First-principles data

With r2SCAN+U, we obtain for Bi₄FeAl₇O₁₈ (#3) an energy separation to the next valence band of the same spin of 0.17 eV.
Calculations on FeTiWO₆ (#102) with r2SCAN+U yield an energy separation to the next valence band of the same spin of 0.00 eV.
With r2SCAN+U, we obtain for Mg₄Co₅Te₃O₁₈ (#15) an energy separation to the next valence band of the same spin of 0.00 eV.
Calculations on RbPdAlF6 (Pnma) with r2SCAN yield an energy separation to the next valence band of the same spin of 0.00 eV.
With r2SCAN+U, we obtain for Ca4FeO5 (C2/m) an energy separation to the next valence band of the same spin of 0.00 eV.
With r2SCAN, we obtain for CaCu₃Ga₂Ta₂O₁₂ (#201) an energy separation to the next valence band of the same spin of 0.00 eV.
With r2SCAN+U, we obtain for MnSn2SbO8 (Cmmm) an energy separation to the next valence band of the same spin of 1.06 eV.
Calculations on RbMn(SO₄)₂ (#12) with r2SCAN+U yield an energy separation to the next valence band of the same spin of 0.37 eV.
Calculations on LiScPu₂O₈ (#65) with r2SCAN yield an energy separation to the next valence band of the same spin of 0.02 eV.
Calculations on CsNiNbO2F4 (C2) with r2SCAN+U yield an energy separation to the next valence band of the same spin of 0.00 eV.
With r2SCAN+rVV10, we obtain for PbGa₂PaBr₈ (#10) an energy separation to the next valence band of the same spin of 0.80 eV and a depth of the opposite-spin valence-band top below the VBM of 0.78 eV.
Calculations on Sr₂MnWO₆ (#12) with r2SCAN+U yield an energy separation to the next valence band of the same spin of 0.04 eV.
Calculations on Na₂GdTbO₄ (#119) with r2SCAN yield an energy separation to the next valence band of the same spin of 0.00 eV.
With r2SCAN, we obtain for CaEu(CN₂)Cl₂ (#8) an energy separation to the next valence band of the same spin of 0.00 eV.
With r2SCAN+U+rVV10, we obtain for Cs₃CoO₃ (#63) an energy separation to the next valence band of the same spin of 0.02 eV.
Calculations on K₂CeMnO₄ (#10) with r2SCAN+U yield an energy separation to the next valence band of the same spin of 0.00 eV.
Calculations on CsKCo₂Br₈ (#2) with r2SCAN+U+rVV10 yield an energy separation to the next valence band of the same spin of 0.01 eV.
Calculations on Cu(NH3)2CO3 (P21/c) with r2SCAN+rVV10 yield an energy separation to the next valence band of the same spin of 0.00 eV.
Calculations on Cs₃Ag₂CdF₉ (#164) with r2SCAN yield an energy separation to the next valence band of the same spin of 0.08 eV.
Calculations on Ba₂Pu₂O₇ (#74) with r2SCAN yield an energy separation to the next valence band of the same spin of 0.00 eV.
With r2SCAN+U, we obtain for langbeinite-type Cs₂Ni₂Mo₃O₁₂ an energy separation to the next valence band of the same spin of 0.00 eV.
Calculations on CsNaCoBr₄ (#11) with r2SCAN+U+rVV10 yield an energy separation to the next valence band of the same spin of 0.01 eV.
Calculations on Cs3SrCu2Br9 (P-3m1) with r2SCAN+rVV10 yield an energy separation to the next valence band of the same spin of 0.00 eV.
With r2SCAN+rVV10, we obtain for Tl2Y2US6 (C2/m) an energy separation to the next valence band of the same spin of 0.00 eV.